First-principles data

Formula & Symmetry & measured & Functional & Remark & Result \\
\hline
α-CoV$_{2}$O$_{6}$ & C2/m & - & r2SCAN+U & - & frequency-pressure slope of the highest phonon mode -11.8 cm-1/GPa; mode gamma of the highest-energy phonon -0.40; K 32 GPa \\
intermetallic Li$_{2}$PtGa & F-43m & - & DFT-r2SCAN & - & frequency-pressure slope of the highest phonon mode 5.7 cm-1/GPa; mode gamma of the highest-energy phonon 1.22; smallest Gruneisen parameter of phonon modes at 50 cm-1 and above 1.22; K 92 GPa \\
CdInSbTe & R3m & - & r2SCAN+rVV10 & - & frequency-pressure slope of the highest phonon mode 5.7 cm-1/GPa; mode gamma of the highest-energy phonon 1.38; smallest Gruneisen parameter of phonon modes at 50 cm-1 and above 0.8; K 44 GPa \\
Ag2GaAlSe4 & I-4 & - & r2SCAN+rVV10 & - & frequency-pressure slope of the highest phonon mode 7.9 cm-1/GPa; mode gamma of the highest-energy phonon 1.37; smallest Gruneisen parameter of phonon modes at 50 cm-1 and above 0.1; K 61 GPa \\
zirconium aluminum carbide Zr$_{5}$Al$_{3}$C & P6$_{3}$/mcm & - & DFT-r2SCAN & In frozen waves, with the same functional and other k-points, the mode nearest to the one at 51 cm⁻¹ lies at 23, so that frequency is doubtful & frequency-pressure slope of the highest phonon mode 4.2 cm-1/GPa; mode gamma of the highest-energy phonon 0.69; smallest Gruneisen parameter of phonon modes at 50 cm-1 and above -0.6; K 107 GPa \\
Heusler Ni2ZrIn & Fm-3m & - & DFT-r2SCAN & - & frequency-pressure slope of the highest phonon mode 2.6 cm-1/GPa; mode gamma of the highest-energy phonon 1.97; smallest Gruneisen parameter of phonon modes at 50 cm-1 and above 1.97; K 153 GPa \\
C14 Laves phase ThTc$_{2}$ & - & - & DFT-r2SCAN & - & frequency-pressure slope of the highest phonon mode 3.6 cm-1/GPa; mode gamma of the highest-energy phonon 2.38; smallest Gruneisen parameter of phonon modes at 50 cm-1 and above -0.6; K 169 GPa \\
hexagonal YGaO3 & P63cm & - & DFT-r2SCAN & - & frequency-pressure slope of the highest phonon mode 4.2 cm-1/GPa; mode gamma of the highest-energy phonon 1.00; smallest Gruneisen parameter of phonon modes at 50 cm-1 and above 0.3; K 171 GPa \\
copper oxide Cu$_{2}$O & Cmcm & Cu2O (cuprite, Pn-3m): bulk modulus 110 GPa (300 K, adiabatic) & DFT-r2SCAN & - & frequency-pressure slope of the highest phonon mode 6.3 cm-1/GPa; mode gamma of the highest-energy phonon 0.58; smallest Gruneisen parameter of phonon modes at 50 cm-1 and above -0.63; K 63 GPa \\
Ba3Ir2O9 & R-3c & - & DFT-r2SCAN & - & frequency-pressure slope of the highest phonon mode 4.0 cm-1/GPa; mode gamma of the highest-energy phonon 0.41; smallest Gruneisen parameter of phonon modes at 50 cm-1 and above 0.06; K 77 GPa \\
LiErSe2 & R-3m & - & DFT-r2SCAN & - & frequency-pressure slope of the highest phonon mode 9.2 cm-1/GPa; mode gamma of the highest-energy phonon 1.63; smallest Gruneisen parameter of phonon modes at 50 cm-1 and above 0.96; K 45 GPa \\
Te2O5 & P21 & - & DFT-r2SCAN & - & frequency-pressure slope of the highest phonon mode 5.5 cm-1/GPa; mode gamma of the highest-energy phonon 0.28; smallest Gruneisen parameter of phonon modes at 50 cm-1 and above 0.0; K 42 GPa \\